Task: estimate the r²SCAN+U+rVV10 result for trigonal RbPuVCl$_6$ [P$\bar{3}$1c].
Answer: m$_e$* (∥ ab) 47 m_0

Q: What does DFT-r2SCAN give for orthorhombic MgZn$_2$S$_3$ [Cmc2$_1$]?
A: The m$_e$* along c is 0.22 m_0, the electron effective mass along [010] is 0.25 m_0 and the electron mass parallel to the a-axis is 0.25 m_0.

Task: estimate the r²SCAN+U result for monoclinic HfVSi$_2$O$_7$ [C2].
Answer: effective mass m$_n$* for electrons 18° away from the a axis 0.77 m_0, electron mass 18° off the ab-plane normal 0.98 m_0 and electron effective mass along [010] 1.0 m_0

Task: estimate the r²SCAN+rVV10 result for orthorhombic Cs$_2$Ag$_2$PaTe$_4$ [C222].
Answer: electron mass parallel to the a-axis 13 m_0

Q: What does DFT-r2SCAN give for Ba3YB9O18 [P63/m]?
A: The m$_e$* (∥ ab) is 0.68 m_0 and the m$_e$* along c is 0.40 m_0.

Q: What does r²SCAN+rVV10 give for rhombohedral Rb$_2$CdZnCl$_6$ [R$\bar{3}$]?
A: The m$_e$* (∥ ab) is 0.31 m_0 and the m$_e$* along c is 0.29 m_0.

Task: estimate the r²SCAN+rVV10 result for monoclinic Co(IO$_3$)$_2$·4H$_2$O [P2$_1$/c].
Answer: electron mass 4° off the ab-plane normal 49 m_0

Q: What does r²SCAN+rVV10 give for triclinic C$_{24}$H$_{20}$N$_4$O$_4$ [P$\bar{1}$]?
A: The electron effective mass at 2° from [11$\bar{1}$] is 1.9 m_0, the electron effective mass at 6° from [1$\bar{1}$$\bar{1}$] is 5.3 m_0 and the electron effective mass at 14° from [1$\bar{1}$1] is 7.5 m_0.

Task: estimate the r²SCAN+U result for Ba2MnPdO6 [R-3m].
Answer: m$_e$* (∥ ab) 3.1 m_0 and m$_e$* along c 2.4 m_0

Task: estimate the r²SCAN+U+rVV10 result for triclinic Cr(NH$_3$)$_2$HP$_2$O$_7$·3H$_2$O [P$\bar{1}$].
Answer: electron effective mass along [010] 12 m_0

Q: What does DFT-r2SCAN give for Cu2ZnO4 [I41/amd]?
A: The m$_e$* (∥ ab) is 1.4 m_0 and the m$_e$* along c is 16 m_0.

Q: What does r²SCAN+rVV10 give for hexagonal CsMgI$_3$ [P6$_3$/mmc]?
A: The m$_e$* (∥ ab) is 0.56 m_0 and the m$_e$* along c is 0.50 m_0.